First-principles data

Crystal	Space group	Functional	Remark	Result
Li1 Rh1 S2	P-3m1, No. 164	HSE12s	-	unit-cell volume 62.03 Å³; number of atoms in the cell 4
MgIr2O6	P42/mnm	MACE-MPA-0 (machine-learned potential)	-	unit cell volume 195.9 Å³; number of formula units Z 2
RhTi3Te5	P63mc	r2SCAN+rVV10	-	cell volume 424.8 Å³; number of atoms in the cell 18
orthorhombic chromium monoboride	-	r2SCAN meta-GGA	-	unit cell volume 66.16 Å³; number of atoms in the cell 8
Gd2 Pd2 Sn1	P4/mbm, No. 127	r2SCAN meta-GGA	-	cell volume (Z = 2) 223.8 Å³
Ag7 F12 Ni1	R-3, No. 148	r2SCAN+U	-	cell volume V (hexagonal axes) 1220 Å³; number of atoms in the cell 60; volume per atom 20.33 Å³
lead zirconate	I4/m, No. 87	PET-OMAD-S (machine-learned potential)	-	volume of the unit cell 685.3 Å³; number of atoms in the cell 40
CsCl-type LaCd	-	BEEF-vdW	-	unit cell volume 62.34 Å³; number of formula units Z 1
Ge1 Si1	Cm, No. 8	r2SCAN meta-GGA	-	cell volume V 256.3 Å³; number of formula units Z 6; volume per atom 21.36 Å³
Au1 Co1	P4/mmm, No. 123	RPBE	-	volume of the conventional unit cell (Z = 1) 30.47 Å³
Co4 Fe1 Mn1 Si2	P4/mmm, No. 123	r2SCAN meta-GGA	-	volume of the conventional unit cell (Z = 1) 87.44 Å³
tantalum pentoxide	Cm, No. 8	WC	-	conventional cell volume 531.3 Å³; number of formula units Z 6
Ge1 Pb1 Si5 Sn1	Cm, No. 8	PET-OMAD-S (machine-learned potential)	-	unit cell volume 384.3 Å³; number of atoms in the cell 16
fcc iridium	Fm-3m, No. 225	DFT (PBE)	-	unit cell volume 57.97 Å³; number of atoms in the cell 4
Ba1 Mg1 N4	C2, No. 5	r2SCAN meta-GGA	-	cell volume V (Z = 2) 183.7 Å³; volume per atom 15.31 Å³
Fe1 Li1 O6 Sn2	R3, No. 146	DFT (PBEsol)	not the ground state	cell volume V (hexagonal axes) 335.1 Å³; number of formula units Z 3; volume per atom 11.17 Å³
Al2 S5 Se1 Zn3	R3, No. 146	r2SCAN meta-GGA	-	unit cell volume (hexagonal axes, Z = 3) 701.1 Å³; volume per atom 21.25 Å³
Al2 B1 In1 N4	P-42m, No. 111	DFT (PBE)	-	cell volume 84.07 Å³; number of formula units Z 1
Ge2 In2 S1 Te4	R3m, No. 160	vdW-DF-C09	-	unit cell volume (hexagonal axes, Z = 3) 754.8 Å³; volume per atom 27.96 Å³
TaNb3Pt5	Imm2	PET-OMat-S (machine-learned potential)	-	volume of the conventional unit cell (18 atoms) 299.3 Å³
S1 Sb3 Y4	Cmmm, No. 65	r2SCAN+rVV10	-	conventional cell volume (Z = 2) 439.0 Å³
hexagonal terbium indate	P6_3cm, No. 185	r2SCAN meta-GGA	-	conventional cell volume (30 atoms) 423.6 Å³; volume per atom 14.12 Å³
B2 LuIr	Pm-3m	PET-OMATPES (a learned potential that was trained on r2SCAN), at its own relaxed structure and not DFT's	-	unit cell volume 36.90 Å³; number of atoms in the cell 2
S3 Se1	Im-3m, No. 229	r2SCAN+D4	-	volume of the conventional unit cell (Z = 2) 144.9 Å³
Pb5S2Se2Te	R-3m	MACE-MPA-0 (machine-learned potential)	-	unit-cell volume (hexagonal axes) 899.7 Å³; number of formula units Z 3
Co9 Hf1 Y2	R-3m, No. 166	r2SCAN meta-GGA	-	unit cell volume (hexagonal axes, 36 atoms) 506.5 Å³
Ag2 Hg1 S4 Sn1	I-42m, No. 121	r2SCAN meta-GGA	-	cell volume V 395.5 Å³; number of atoms in the cell 16
C5 Hf2 Nb3	R-3m, No. 166	DFT (PBEsol)	-	unit cell volume (hexagonal axes, 30 atoms) 343.3 Å³
Sn1 Ta8	I4/mmm, No. 139	PET-MAD-S 1.6 (machine-learned potential)	-	unit cell volume 330.4 Å³; number of atoms in the cell 18
aluminum phosphate	P2_1, No. 4	DFT (PBEsol)	-	unit cell volume 188.9 Å³; number of formula units Z 2
Pt2 Se6 Zr1	P-3m1, No. 164	GFN1-xTB (tight binding)	doubtful: it relaxed to a cell whose proportions differ from the given one's by over 8%	unit cell volume (Z = 1) 182.2 Å³
ordered GeSe0.25S0.75	R3m, No. 160	rev-vdW-DF2	-	volume of the unit cell (hexagonal axes) 513.0 Å³; number of atoms in the cell 24